DFT results

crystal	symmetry	method	unit cell volume (Z = 2) [Å³]
ZrTa2C3	No. 71	PET-OMat-S (machine-learned potential)	140.9